DFT results

Crystal & Space group & Functional & Remark & Result \\
\hline
TaMoSe$_4$ & P$\bar{6}$m2 & PBE+D3(BJ) & - & volume of the conventional unit cell 123.3 Å³; number of atoms in the cell 6 \\
La$_8$MgHf$_{15}$Ir$_{16}$ & P$\bar{4}$m2 & r²SCAN & - & unit-cell volume (40 atoms) 893.6 Å³ \\
Ga3AsBi2 & I-4m2 & BEEF-vdW & - & cell volume V (Z = 2) 371.2 Å³ \\
Ni4O5 & Cmcm & r²SCAN & doubtful & cell volume V (36 atoms) 321.8 Å³; volume per atom 8.939 Å³ \\
MgB$_2$C$_2$ & Pnnm & r²SCAN & - & conventional cell volume 91.98 Å³; number of formula units Z 2; volume per atom 9.198 Å³ \\
SrCuSb & P6$_3$/mmc & PET-OMAD-S (machine-learned potential) & - & unit cell volume 150.9 Å³; number of atoms in the cell 6 \\
RbSiN2H & Cmce & r2SCAN+rVV10 & - & volume of the conventional unit cell (40 atoms) 530.4 Å³ \\
InTi₄SiC₂ & P6̄m2 & PET-OMAD-S (machine-learned potential) & - & cell volume (Z = 1) 108.9 Å³ \\
orthorhombic CsCaI$_3$ & - & r2SCAN+rVV10 & - & volume of the unit cell (20 atoms) 894.4 Å³; volume per atom 44.72 Å³ \\
Cu3Ti-type Cu$_3$Sn & - & PET-OMat-S (machine-learned potential) & - & conventional cell volume (8 atoms) 115.7 Å³ \\
KNaF$_2$ & P4/mmm & PBEsol & - & unit cell volume 64.18 Å³; number of formula units Z 1 \\
TiAgCu$_4$ & F$\bar{4}$3m & HSE06 & - & unit cell volume 323.7 Å³; number of atoms in the cell 24; volume per atom 13.49 Å³ \\
skippenite (Bi$_2$Se$_2$Te) & R$\bar{3}$m & LDA & - & unit-cell volume (hexagonal axes, 15 atoms) 434.4 Å³ \\
Cd$_4$Te$_3$Se & Pmm2 & r2SCAN+rVV10 & - & volume of the unit cell (8 atoms) 263.8 Å³ \\
RbPd$_3$Tl & R$\bar{3}$m & r²SCAN & - & cell volume (hexagonal axes) 464.8 Å³; number of atoms in the cell 15; volume per atom 30.99 Å³ \\
MgO & P6$_3$/mmc & LDA & doubtful: it relaxed to a cell whose proportions differ from the given one's by over 8% & cell volume 64.32 Å³; number of formula units Z 2 \\
YB$_2$C$_2$ & P4/mbm & r²SCAN & - & unit-cell volume (10 atoms) 101.9 Å³ \\
GeReS$_3$ & P2$_1$/c & r²SCAN & - & unit cell volume (Z = 8) 834.4 Å³; volume per atom 20.86 Å³ \\
collapsed tetragonal CaFe$_2$As$_2$ & I4/mmm & LDA & - & cell volume V (10 atoms) 153.5 Å³ \\
half-Heusler LiCdP & F-43m & HSE06+D3 & - & unit-cell volume 212.8 Å³; number of formula units Z 4 \\
Gd$_3$Co$_{13}$Ni$_2$ & P6/mmm & r²SCAN & - & unit cell volume (18 atoms) 248.9 Å³ \\
AgAlO$_2$ & I$\bar{4}$2d & r²SCAN & - & cell volume (16 atoms) 202.5 Å³; volume per atom 12.66 Å³ \\
Ti$_2$Bi & I4/mmm & r²SCAN & - & unit cell volume 245.5 Å³; number of formula units Z 4 \\
InB$_2$N$_2$P & P3m1 & MACE-MPA-0 (machine-learned potential) & doubtful: it relaxed to a cell whose proportions differ from the given one's by over 8% & unit cell volume 64.00 Å³; number of formula units Z 1; volume per atom 10.67 Å³ \\